1. Br6 Cd1 Cs1 Sc1 (P312): LDA E_form -1.8 eV per atom
2. NbNi5Cu2 (I4/mmm): r2SCAN shortest Ni–Cu bond length 2.47 Å, shortest Nb–Ni bond length 2.54 Å, shortest Ni–Ni bond length 2.54 Å
3. As1 Ba1 O6 Sb1 (P312), absolute temperature 300 K: r2SCAN 50% thermal conductivity accumulation frequency at 100 nm grain size 89 cm-1, 90% thermal conductivity accumulation frequency at 100 nm grain size 280 cm-1
4. Bi1 O3 Tl3 (P21/m): r²SCAN+rVV10 exfoliation energy 23.7 meV/Å², E_exfoliation 51 meV/atom, single-layer ionisation potential 4.86 eV